First-principles data

crystal; symmetry; case; functional; remark; result
HfNb3P2; I4mm; -; PBEsol; -; wavenumber of the lowest-lying optical phonon at the Brillouin zone centre (negative if imaginary) 106.4 1/cm
cubic Sc2O3; Ia-3; F on O's site next to Mg on Sc's site; HSE06; a level of F_O–Mg_Sc(-2) may be missing; E_bind for (F_O-Mg_Sc)′′ formed from F_O′ + Mg_Sc′ (positive = bound) -0.04 eV
triclinic copper(II) thiocyanate; P-1; (001) facet, S-terminated, with C beneath, from the bulk band edges; r2SCAN+rVV10; -; surface electron affinity χ 5.39 eV
orthorhombic YTi5Pt5AuGe6; Pmm2; -; PBEsol; -; "density 9.88 g cm⁻³; energy relative to competing phases 60 meV per atom"